Calculated properties

[DFT (r2SCAN)] trigonal Cr2B9P13 (P3m1, #156): net magnetization = 0.0 μ_B/atom
[r²SCAN+rVV10] triclinic C28H40N2 (P-1, #2): ΔE(VB1–VB2) = 0.02 eV
[PBEsol+D4] spinel CdAl2O4: ε_∞ (isotropic average) = 3.747, isotropically averaged refractive index n(λ → ∞) = 1.936, birefringence (n_e − n_o) = 0.000
[DFT (r2SCAN)] monoclinic Ra5SrO6 (C2/m, #12): energy above hull (E_hull) = 24 meV atom⁻¹, atomisation energy per atom = 4.76 eV per atom, calculated density = 8.12 g cm⁻³, SOC-corrected formation energy = -2.582 eV per atom
[DFT (r2SCAN)] monoclinic SrMo2O4(AsO4)2 (P2_1/c, #14): ΔE(VB1–VB2) = 0.00 eV
[GW (G0W0@r²SCAN)] antifluorite K2PtCl6 (Fm-3m, #225): calculated minimum vertical gap between the valence and conduction bands = 4.18 eV, quasiparticle residue at the top of the valence band = 0.77, quasiparticle weight at the conduction band minimum = 0.79, calculated SOC-corrected band gap = 4.05 eV, calculated min. direct gap (incl. SOC) = 4.05 eV
[hybrid DFT (HSE06)] monoclinic Ag3ZrF7 (Cm, #8): calculated band-gap energy = 3.5 eV
[r²SCAN+rVV10] monoclinic Y4PTe2S (P2/m, #10): calculated band-gap energy = 0.0 eV